{"formula": "Bi3 Sb1 Te6", "sg": "Cm, monoclinic", "xc": "PBE+D3(BJ)", "conventional cell volume [Å³]": 658.5, "number of atoms in the cell": 20}